[r2SCANh] monoclinic Y7Cu16CoO32 in C2 (remark: the magnetic order is undecided): net moment = 4.00 μB/formula unit
[r2SCAN+rVV10] stannite Cu2ZnSiTe4 in I-42m: total spin moment = 0.00 μB per formula unit
[DFT-r2SCAN] orthorhombic GaPO4 in C2221: total magnetic moment = 0.00 μB/formula unit
[r2SCAN+rVV10] orthorhombic Sc4Se3S in Cmmm: total magnetic moment = 0.00 μB/formula unit
[DFT-PBEsol] rosiaite-type MnSb2O6 (remark: other calculations of this phase find no net moment): total magnetic moment = 5.00 μB/formula unit
[DFT-HSE06] monoclinic LaV3O6 in C2/m: total magnetic moment = 0.00 μB/formula unit
[BLYP] trigonal CaInVF6 in P312: magnetic moment per formula unit = 2.00 μB
[DFT-r2SCAN] orthorhombic Nd3BiO4Cl4 in Pmm2 (remark: 4f moments left out): total magnetic moment per formula unit = 0.00 μB